Computed values

BaAu2Te2 (#62) by r²SCAN+rVV10 → calculated minimum vertical band gap in the presence of SOC 0.37 eV
MnPt (#123), single chromium impurity atom by r2SCAN (remark: it replaces Mn) → solution energy E_sol at solute saturation -0.25 eV, solute relaxation volume -0.2 Å³ per solute atom, magnetic moment m of the solute 3.4 μ_B
La5Ge2C2 (#55) by r2SCAN (remark: metallic, and in good metals electrons carry most of the heat) → Pugh's ductility index (B/G) 1.94, longitudinal sound velocity vL 3.98 km/s, shear wave velocity 2.20 km/s, Debye velocity 2.45 km/s, Debye temperature 247 K, minimal lattice thermal conductivity (k_min) 0.53 W m-1 K-1
MnTa4C2S4 (P2/m) by HSE06 → calculated energy band gap 0.00 eV